DFT results

Be6Fe2O9 (No. 8) by r²SCAN+U → largest atomic moment 3.57 μB, magnetisation 0.00 T, lead of parallel spins over the best other order -330.5 meV per magnetic atom
SrNi3Cd5 (No. 107) by r2SCAN meta-GGA (remark: the magnetic order is undecided) → largest atomic moment 0.08 μB, magnetisation 0.01 T, size of the spin polarisation at Fermi level 6 %, lead of parallel spins over the best other order 0.2 meV per magnetic atom